Calculated properties

GaSiP in Imm2, orthorhombic by r2SCAN+rVV10, quasi-harmonic to first order -> r²SCAN orientation-averaged coefficient of linear thermal expansion at 300 K 4.2 ppm/K, average linear thermal expansion coefficient from 300 to 1000 K calculated with r2SCAN 5.2 ppm/K, Grüneisen γ (300 K, r²SCAN) 0.65, r2SCAN thermal pressure coefficient at 300 K 1.13 MPa/K
monolayer BN stacked on monolayer HfSSe by r2SCAN+rVV10 -> adhesion energy 15.1 meV/Å², interlayer distance 3.44 angstrom, interface dipole Δ -0.162 eV
GeSiO4 in I-4, tetragonal, n-type conduction by HSE06 with spin–orbit coupling -> 600 K Seebeck coefficient when doped to 1e+18 carriers per cubic centimeter -501 μV/K, 600 K Seebeck coefficient when doped to 1e+19 carriers per cubic centimeter -305 μV/K, 600 K Seebeck coefficient when doped to 1e+20 carriers per cubic centimeter -129 μV/K
IrCr2FeO8 in Cmmm, orthorhombic by r2SCAN+U -> Re εr at 633 nm wavelength 1.9, imaginary part of the dielectric constant at a wavelength of 633 nm 4.7